Calculations on K2NpTe3 [C2/m] with r2SCAN+rVV10 yield a cohesive energy (E_coh) of 3.65 eV per atom, a crystal density of 5.18 g/cm³ and a formation energy with SOC of -1.261 eV per atom.
Calculations on Na3Ca2NpSe6 [C2/m] with r2SCAN+rVV10 yield a cohesive energy (E_coh) of 4.11 eV per atom, a crystal density of 4.67 g/cm³ and a formation energy with SOC of -1.702 eV per atom.
Calculations on NpMnSe3 [Cmcm] with r2SCAN meta-GGA yield a cohesive energy (E_coh) of 4.38 eV per atom, a crystal density of 7.64 g/cm³ and a formation energy with SOC of -1.331 eV per atom.
Calculations on CeCsTe2 [R-3m] with r2SCAN+rVV10 yield a cohesive energy (E_coh) of 4.21 eV per atom, a crystal density of 5.21 g/cm³ and a formation energy with SOC of -1.672 eV per atom.